SrCoN₃ in Cmcm, no. 63 | r2SCAN meta-GGA | plasma frequency 1.87 eV | rms Fermi velocity 3.29 ×10⁵ m/s | resistivity times mean free path 50.9 ×10⁻¹⁶ Ω m² | lowest plasma frequency 0.42 eV | highest plasma frequency 2.49 eV | resistivity times mean free path along best axis 31.8 ×10⁻¹⁶ Ω m²
Y₂Pd₁₂Sn₇ in P-3, no. 147 | r2SCAN meta-GGA | plasma frequency 2.78 eV | rms Fermi velocity 4.24 ×10⁵ m/s | resistivity times mean free path 28.7 ×10⁻¹⁶ Ω m² | lowest plasma frequency 2.63 eV | highest plasma frequency 3.07 eV | resistivity times mean free path along best axis 26.4 ×10⁻¹⁶ Ω m²
Y₆CSe₂S₃ in C2/m, no. 12 | r2SCAN meta-GGA | plasma frequency 2.86 eV | rms Fermi velocity 5.41 ×10⁵ m/s | resistivity times mean free path 34.8 ×10⁻¹⁶ Ω m² | lowest plasma frequency 1.85 eV | highest plasma frequency 3.51 eV | resistivity times mean free path along best axis 24.1 ×10⁻¹⁶ Ω m²
BaNi₂Al₂ in P4/nmm, no. 129 | r2SCAN meta-GGA | plasma frequency 4.16 eV | rms Fermi velocity 4.84 ×10⁵ m/s | resistivity times mean free path 14.2 ×10⁻¹⁶ Ω m² | lowest plasma frequency 2.51 eV | highest plasma frequency 4.78 eV | resistivity times mean free path along best axis 10.9 ×10⁻¹⁶ Ω m²
Sc₂ZrAl in I4/mmm, no. 139 | r2SCAN meta-GGA | plasma frequency 2.37 eV | rms Fermi velocity 1.99 ×10⁵ m/s | resistivity times mean free path 19.6 ×10⁻¹⁶ Ω m² | lowest plasma frequency 2.05 eV | highest plasma frequency 2.90 eV | resistivity times mean free path along best axis 13.9 ×10⁻¹⁶ Ω m²
LaCu₄Zn₈ in I4/mmm, no. 139 | r2SCAN meta-GGA | plasma frequency 4.66 eV | rms Fermi velocity 5.20 ×10⁵ m/s | resistivity times mean free path 13.0 ×10⁻¹⁶ Ω m² | lowest plasma frequency 4.48 eV | highest plasma frequency 4.74 eV | resistivity times mean free path along best axis 12.4 ×10⁻¹⁶ Ω m²
Sr₂Au₃Ga₄Sn in P-4m2, no. 115 | r2SCAN meta-GGA | plasma frequency 4.92 eV | rms Fermi velocity 7.43 ×10⁵ m/s | resistivity times mean free path 15.5 ×10⁻¹⁶ Ω m² | lowest plasma frequency 3.50 eV | highest plasma frequency 5.49 eV | resistivity times mean free path along best axis 12.5 ×10⁻¹⁶ Ω m²
Ga3Al5 in Cmmm | r2SCAN meta-GGA | plasma frequency 11.51 eV | rms Fermi velocity 15.0 ×10⁵ m/s | resistivity times mean free path 5.80 ×10⁻¹⁶ Ω m² | lowest plasma frequency 11.43 eV | highest plasma frequency 11.64 eV | resistivity times mean free path along best axis 5.72 ×10⁻¹⁶ Ω m²
NaPb₂RhO₆ in R3, no. 146 | r2SCAN meta-GGA | plasma frequency 1.23 eV | rms Fermi velocity 1.72 ×10⁵ m/s | resistivity times mean free path 78.5 ×10⁻¹⁶ Ω m² | lowest plasma frequency 1.22 eV | highest plasma frequency 1.27 eV | resistivity times mean free path along best axis 75.5 ×10⁻¹⁶ Ω m²
MgAg₃Ga in P2₁/c, no. 14 | r2SCAN meta-GGA | plasma frequency 5.66 eV | rms Fermi velocity 8.76 ×10⁵ m/s | resistivity times mean free path 14.4 ×10⁻¹⁶ Ω m² | lowest plasma frequency 5.10 eV | highest plasma frequency 5.94 eV | resistivity times mean free path along best axis 13.1 ×10⁻¹⁶ Ω m²
Pd₈Bi₂Sb in C2/m, no. 12 | r2SCAN meta-GGA | plasma frequency 4.31 eV | rms Fermi velocity 5.46 ×10⁵ m/s | resistivity times mean free path 15.6 ×10⁻¹⁶ Ω m² | lowest plasma frequency 3.53 eV | highest plasma frequency 5.04 eV | resistivity times mean free path along best axis 12.3 ×10⁻¹⁶ Ω m²
MgPd14Pt in P4/mmm | r2SCAN meta-GGA | plasma frequency 5.00 eV | rms Fermi velocity 3.47 ×10⁵ m/s | resistivity times mean free path 8.66 ×10⁻¹⁶ Ω m² | lowest plasma frequency 4.65 eV | highest plasma frequency 5.16 eV | resistivity times mean free path along best axis 8.28 ×10⁻¹⁶ Ω m²
Sr₈Au₂Sn in C2/m, no. 12 | r2SCAN meta-GGA | plasma frequency 1.87 eV | rms Fermi velocity 3.29 ×10⁵ m/s | resistivity times mean free path 49.5 ×10⁻¹⁶ Ω m² | lowest plasma frequency 1.73 eV | highest plasma frequency 2.05 eV | resistivity times mean free path along best axis 43.4 ×10⁻¹⁶ Ω m²
La₆Ge₂SeS₃ in C2/m, no. 12 | r²SCAN+rVV10 | plasma frequency 3.19 eV | rms Fermi velocity 5.72 ×10⁵ m/s | resistivity times mean free path 28.4 ×10⁻¹⁶ Ω m² | lowest plasma frequency 3.13 eV | highest plasma frequency 3.25 eV | resistivity times mean free path along best axis 27.7 ×10⁻¹⁶ Ω m²
Sr₂MnPd₃Sn₄ in P-4m2, no. 115 | r2SCAN meta-GGA | plasma frequency 4.22 eV | rms Fermi velocity 5.97 ×10⁵ m/s | resistivity times mean free path 16.9 ×10⁻¹⁶ Ω m² | lowest plasma frequency 2.16 eV | highest plasma frequency 4.94 eV | resistivity times mean free path along best axis 12.3 ×10⁻¹⁶ Ω m²
LaRh₃Sb in Cmcm, no. 63 | r2SCAN meta-GGA | plasma frequency 3.26 eV | rms Fermi velocity 3.51 ×10⁵ m/s | resistivity times mean free path 18.1 ×10⁻¹⁶ Ω m² | lowest plasma frequency 2.51 eV | highest plasma frequency 3.58 eV | resistivity times mean free path along best axis 15.0 ×10⁻¹⁶ Ω m²
ScHCl in R-3m, no. 166 | r²SCAN+rVV10 | plasma frequency 1.39 eV | rms Fermi velocity 2.23 ×10⁵ m/s | resistivity times mean free path 67.4 ×10⁻¹⁶ Ω m² | lowest plasma frequency 0.15 eV | highest plasma frequency 1.70 eV | resistivity times mean free path along best axis 45.4 ×10⁻¹⁶ Ω m²
ScMg₁₄Ag in P4/mmm, no. 123 | r2SCAN meta-GGA | plasma frequency 4.08 eV | rms Fermi velocity 6.36 ×10⁵ m/s | resistivity times mean free path 19.8 ×10⁻¹⁶ Ω m² | lowest plasma frequency 4.00 eV | highest plasma frequency 4.23 eV | resistivity times mean free path along best axis 18.5 ×10⁻¹⁶ Ω m²
Sr₂Rh₃Zn in R-3m, no. 166 | r2SCAN meta-GGA | plasma frequency 3.08 eV | rms Fermi velocity 3.83 ×10⁵ m/s | resistivity times mean free path 21.3 ×10⁻¹⁶ Ω m² | lowest plasma frequency 1.89 eV | highest plasma frequency 3.52 eV | resistivity times mean free path along best axis 16.5 ×10⁻¹⁶ Ω m²
LaAu₂In in P6₃/mmc, no. 194 | r2SCAN meta-GGA | plasma frequency 4.80 eV | rms Fermi velocity 6.23 ×10⁵ m/s | resistivity times mean free path 14.5 ×10⁻¹⁶ Ω m² | lowest plasma frequency 4.39 eV | highest plasma frequency 4.99 eV | resistivity times mean free path along best axis 13.7 ×10⁻¹⁶ Ω m²
Sc₅Fe₂Cu in I4/mcm, no. 140 | r2SCAN meta-GGA | plasma frequency 1.98 eV | rms Fermi velocity 2.03 ×10⁵ m/s | resistivity times mean free path 27.4 ×10⁻¹⁶ Ω m² | lowest plasma frequency 1.67 eV | highest plasma frequency 2.12 eV | resistivity times mean free path along best axis 24.1 ×10⁻¹⁶ Ω m²
Fe₄NiPt₄ in I4/mmm, no. 139 | r2SCAN meta-GGA | plasma frequency 5.21 eV | rms Fermi velocity 4.27 ×10⁵ m/s | resistivity times mean free path 11.9 ×10⁻¹⁶ Ω m² | lowest plasma frequency 5.07 eV | highest plasma frequency 5.28 eV | resistivity times mean free path along best axis 10.8 ×10⁻¹⁶ Ω m²
ZrFeAs in I4/mmm | r2SCAN meta-GGA | plasma frequency 3.36 eV | rms Fermi velocity 4.32 ×10⁵ m/s | resistivity times mean free path 19.8 ×10⁻¹⁶ Ω m² | lowest plasma frequency 3.10 eV | highest plasma frequency 3.48 eV | resistivity times mean free path along best axis 18.9 ×10⁻¹⁶ Ω m²
NbIrZn in Cmcm, no. 63 | r2SCAN meta-GGA | plasma frequency 4.31 eV | rms Fermi velocity 4.90 ×10⁵ m/s | resistivity times mean free path 13.7 ×10⁻¹⁶ Ω m² | lowest plasma frequency 3.97 eV | highest plasma frequency 4.49 eV | resistivity times mean free path along best axis 12.0 ×10⁻¹⁶ Ω m²
BaSrAu3 in Cmcm | r2SCAN meta-GGA | plasma frequency 3.39 eV | rms Fermi velocity 5.50 ×10⁵ m/s | resistivity times mean free path 25.9 ×10⁻¹⁶ Ω m² | lowest plasma frequency 3.00 eV | highest plasma frequency 3.85 eV | resistivity times mean free path along best axis 19.8 ×10⁻¹⁶ Ω m²
ScP₂S₆ in R3, no. 146 | r²SCAN+rVV10 | plasma frequency 1.25 eV | rms Fermi velocity 1.59 ×10⁵ m/s | resistivity times mean free path 51.2 ×10⁻¹⁶ Ω m² | lowest plasma frequency 0.80 eV | highest plasma frequency 1.42 eV | resistivity times mean free path along best axis 39.6 ×10⁻¹⁶ Ω m²
Zr₃Mn₂Ni in P4/mmm, no. 123 | r2SCAN meta-GGA | plasma frequency 2.91 eV | rms Fermi velocity 3.08 ×10⁵ m/s | resistivity times mean free path 19.6 ×10⁻¹⁶ Ω m² | lowest plasma frequency 1.43 eV | highest plasma frequency 3.42 eV | resistivity times mean free path along best axis 14.3 ×10⁻¹⁶ Ω m²
PdAu₈Zn₂ in C2/m, no. 12 | r2SCAN meta-GGA | plasma frequency 7.32 eV | rms Fermi velocity 11.0 ×10⁵ m/s | resistivity times mean free path 10.3 ×10⁻¹⁶ Ω m² | lowest plasma frequency 7.02 eV | highest plasma frequency 7.71 eV | resistivity times mean free path along best axis 9.58 ×10⁻¹⁶ Ω m²
Y₂Ru₄IrB₄ in Fmmm, no. 69 | r2SCAN meta-GGA | plasma frequency 3.19 eV | rms Fermi velocity 3.14 ×10⁵ m/s | resistivity times mean free path 17.0 ×10⁻¹⁶ Ω m² | lowest plasma frequency 2.57 eV | highest plasma frequency 3.71 eV | resistivity times mean free path along best axis 15.2 ×10⁻¹⁶ Ω m²
Np₂C₃ in I-43d, no. 220 | r2SCAN meta-GGA | plasma frequency 1.12 eV | rms Fermi velocity 1.29 ×10⁵ m/s | resistivity times mean free path 53.2 ×10⁻¹⁶ Ω m²
Ag₃Sc₂GeSe₆ in C2/m, no. 12 | r2SCAN meta-GGA | plasma frequency 1.85 eV | rms Fermi velocity 3.57 ×10⁵ m/s | resistivity times mean free path 56.0 ×10⁻¹⁶ Ω m² | lowest plasma frequency 1.60 eV | highest plasma frequency 2.19 eV | resistivity times mean free path along best axis 42.2 ×10⁻¹⁶ Ω m²
PuCu₂Si₂ in I4/mmm, no. 139 | r2SCAN meta-GGA | plasma frequency 2.55 eV | rms Fermi velocity 3.51 ×10⁵ m/s | resistivity times mean free path 31.1 ×10⁻¹⁶ Ω m² | lowest plasma frequency 1.69 eV | highest plasma frequency 2.89 eV | resistivity times mean free path along best axis 25.4 ×10⁻¹⁶ Ω m²